Computed values

ZrSe₂ (space group P6₃mc), on the lattice of TiSe2 | SCAN+rVV10 | DOS within ~0.2 eV of E_F: 0.179 states/eV per atom
Ge5SiC2 (space group R3m) | r2SCAN+rVV10 | DOS within ~0.2 eV of E_F: 0.098 states/eV per atom
CuGaSe₂ (space group P6₃/mmc) | DFT-PBEsol | DOS within ~0.2 eV of E_F: 0.086 states/eV per atom | isotropic shear modulus μ (Hill approximation): 12.15 GPa | E_VRH: 34.14 GPa | elastic stiffness c11: 70.73 GPa | elastic stiffness c12: 37.06 GPa | elastic stiffness c13: 39.07 GPa
Y₃InO (space group Pm-3m) | MS2 | DOS within ~0.2 eV of E_F: 0.589 states/eV per atom
LuO₃ (space group Cmcm), -1% biaxial strain in the (001) plane | DFT-r2SCAN | DOS within ~0.2 eV of E_F: 1.056 states/eV per atom | E(ε) − E(0): 1.042 meV/atom | average of the two in-plane principal stresses (tension taken as positive): -1.422 GPa
Li₈Al (space group I4/mmm), on the lattice of Ag8Al | DFT-PBEsol (remark: doubtful) | DOS within ~0.2 eV of E_F: 0.383 states/eV per atom
Rh₇Sn (space group Fm-3m) | DFT-r2SCAN (remark: doubtful) | DOS within ~0.2 eV of E_F: 0.932 states/eV per atom
BaSr (space group P-6m2) | DFT-r2SCAN | DOS within ~0.2 eV of E_F: 1.422 states/eV per atom | mean magnitude of the group velocity on the Fermi surface: 2.487 10⁵ m/s | direction-averaged ω_p: 1.906 eV | ab-plane unscreened plasma frequency: 1.792 eV | c-axis Drude plasma frequency: 2.116 eV | direction-averaged ρλ: 37.35 10⁻¹⁶ Ω m²